DFT results

Within optB88-vdW, Hf6Zn4InPb (I4/mmm, tetragonal) (remark: doubtful: it includes the strain energy of another functional's geometry) is found to have an energy of mixing from Hf3Zn2In and Hf3Zn2Pb in the P4/mmm structure of 0.136 meV/atom.